Calculations on Dy9S8F11 (Imm2) with r²SCAN+rVV10 (remark: 4f moments left out) yield a magnetic moment of 0.00 Bohr magnetons per atom. Calculations on La2BeSiO6 (C2) with r2SCAN yield a magnetic moment of 0.00 Bohr magnetons per atom. With HSE06, we obtain for CuAgBiF8 (Cm) (-2.25% [100] uniaxial strain) a magnetic moment of 0.09 Bohr magnetons per atom. Calculations on Ti2Al (Pnma) with r2SCAN yield a magnetic moment of 0.00 Bohr magnetons per atom. With HSE06, we obtain for TaMnCu6 (P4/mmm) (at the lattice parameters of TaMnNi6) a magnetic moment of 0.39 Bohr magnetons per atom. Calculations on Ni5SbTe2 (I4/mmm) with r²SCAN+rVV10 yield a magnetic moment of 0.00 Bohr magnetons per atom. Calculations on La2NiRh4Sn3 (P-4m2) with r2SCAN yield a magnetic moment of 0.06 Bohr magnetons per atom. With PBEsol, we obtain for tetragonal rutile VO2 a magnetic moment of 0.33 Bohr magnetons per atom. With r²SCAN+rVV10, we obtain for Hf3GeN (Cmcm) a magnetic moment of 0.00 Bohr magnetons per atom. Calculations on Ba2CuTeO6 (C2/m) with r²SCANh (remark: in its own antiferromagnetic order) yield a magnetic moment of 0.00 Bohr magnetons per atom. Calculations on 3R-NbSe2 (R3m) with rev-vdW-DF2 yield a magnetic moment of 0.00 Bohr magnetons per atom. With r2SCAN, we obtain for CuMg2F6 (P4_2/mnm) a magnetic moment of 0.00 Bohr magnetons per atom.